Simulation summary

## ZnTlAlSe3Te (P1), -1% biaxial strain in the (001) plane
GW (G₀W₀@r2SCAN) results
theoretical smallest direct gap: 1.490 eV

## La₃Au₃Bi₄ (I4̄3d), Hᵢ center
r2SCAN+rVV10 with HSE06 band edges results
remark: further charges may be stable
transition level above valence band (+1/-1): 0.68 eV
transition level below conduction band (+1/-1): 0.09 eV